DFT results

* moganite (silicon dioxide) (C2/c, monoclinic): Tersoff (force field) cell volume V 507.1 Å³, number of formula units Z 12
* Pt2GaSi3 (R3m): r2SCAN unit cell volume (hexagonal axes, 18 atoms) 291.8 Å³
* KAgTeCl6 (P312, trigonal): r2SCAN+rVV10 volume of the unit cell (9 atoms) 266.6 Å³
* VWCr2 (Fm-3m): r2SCAN unit-cell volume 210.7 Å³, number of atoms in the cell 16